Simulation summary

At the MACE-MPA-0 (machine-learned potential) level, Ga₂AlN₂Sb in Cm shows a volume of the unit cell (Z = 4) of 431.4 Å³. At the GGA-PBEsol level, Al₆N₂P₃As in Cm shows a conventional cell volume (Z = 2) of 401.6 Å³. At the PET-OMat-S (machine-learned potential) level, MoMn₂Al in Fm3̄m shows a cell volume V of 205.3 Å³ and a number of formula units Z of 4. According to r2SCAN meta-GGA, ThCoIn₅ in P4/mmm has a unit cell volume (7 atoms) of 162.9 Å³. According to GGA-PBE, Li₃Bi in P6₃/mmc has a volume of the unit cell of 169.0 Å³ and a number of formula units Z of 2. According to r2SCAN meta-GGA, Ca₂IrRhZn₄ in Amm2 has a volume of the unit cell of 301.9 Å³ and a number of formula units Z of 2. At the r2SCAN meta-GGA level, Pb2MgSnTe4 in R3m shows a unit-cell volume (hexagonal axes, Z = 3) of 771.9 Å³. According to GGA-PBE, Cu2ZnHfSe4 in C2 has a unit-cell volume of 380.6 Å³, a number of atoms in the cell of 16 and a volume per atom of 23.79 Å³. According to PET-OMat-S+D3(BJ) (machine-learned potential), Lu2H2ClI3 in P3m1 has a unit cell volume (Z = 1) of 183.4 Å³ and a volume per atom of 22.92 Å³. According to r²SCAN+rVV10, Ba₂SbTe₅ in I4mm has a conventional cell volume of 601.9 Å³, a number of formula units Z of 2 and a volume per atom of 37.62 Å³. At the PET-OMat-S (machine-learned potential) level, ScNbRuIn in P4mm shows a cell volume (Z = 1) of 76.16 Å³ and a volume per atom of 19.04 Å³. At the r2SCAN meta-GGA level, MoPd3Si5 in P3m1 shows a conventional cell volume of 145.4 Å³, a number of formula units Z of 1 and a volume per atom of 16.15 Å³. At the MACE-MPA-0 (machine-learned potential) level, NiAs-type MgSe shows a unit-cell volume of 84.25 Å³, a number of formula units Z of 2 and a volume per atom of 21.06 Å³. According to r2SCAN meta-GGA, Na₂LiNbO₄ in P2/c has a cell volume (16 atoms) of 176.0 Å³ and a volume per atom of 11.00 Å³. At the r²SCAN+rVV10 level, K₂PdO₂ in Immm shows a volume of the conventional unit cell (Z = 2) of 157.8 Å³. At the HSE06 hybrid DFT level, PrCuO₃ in R3̄c shows a cell volume V (hexagonal axes) of 338.1 Å³ and a number of atoms in the cell of 30. At the r2SCAN meta-GGA level, Y₄Al₂O in I4/mmm shows a volume of the conventional unit cell (Z = 2) of 337.5 Å³ and a volume per atom of 24.11 Å³. At the r2SCAN meta-GGA level, PtGe₂S in P2₁/c shows a cell volume of 615.0 Å³ and a number of atoms in the cell of 32. At the r2SCAN meta-GGA level, Mg₂Ag₆Al in P4₂/mnm shows a volume of the conventional unit cell (18 atoms) of 308.0 Å³. According to r²SCAN+rVV10, C₁₂H₁₄O₇ in P2₁ has a unit-cell volume (66 atoms) of 564.3 Å³. At the EAM (force field) level, Fe₂CoPt₃ in Cmmm shows a cell volume of 308.3 Å³ and a number of formula units Z of 4. According to r2SCAN meta-GGA, LaPt₂Cd₃ in P6/mmm has a cell volume V (Z = 1) of 128.7 Å³ and a volume per atom of 21.45 Å³. According to r2SCAN meta-GGA, CsBaScGe₂O₇ in P2₁/m has a unit-cell volume (24 atoms) of 371.0 Å³. At the r²SCAN+rVV10 level, NbRhTe₂ in P2₁/c shows a unit cell volume (16 atoms) of 385.1 Å³. At the r2SCAN meta-GGA level, NaAuBaSe2 in P2/c shows a conventional cell volume of 300.4 Å³, a number of atoms in the cell of 10 and a volume per atom of 30.04 Å³. According to PBE+D3(BJ), CdSiAs₂ in R3m has a unit cell volume (hexagonal axes, Z = 3) of 299.2 Å³. At the HSE06 hybrid DFT level, PtNi₂Ga in P4/mmm shows a volume of the unit cell (4 atoms) of 51.88 Å³. At the HSE06 hybrid DFT level, Ga₃AlSb₄ in Amm2 shows a unit cell volume of 464.6 Å³ and a number of formula units Z of 2. According to RPBE, Ba₂AlTaO₆ in Fm3̄m has a unit cell volume of 535.6 Å³ and a number of formula units Z of 4. According to r²SCAN+rVV10, ordered GeTe₀.₅Se₀.₅ in P6₃mc has a conventional cell volume (8 atoms) of 208.0 Å³ and a volume per atom of 26.00 Å³. At the PBEsol+D3(BJ) level, In4NAs3 in Amm2 shows a unit cell volume of 379.9 Å³ and a number of formula units Z of 2. At the r2SCAN meta-GGA level, Ni₃RuSi₄ in Pm shows a volume of the conventional unit cell of 98.56 Å³, a number of formula units Z of 1 and a volume per atom of 12.32 Å³.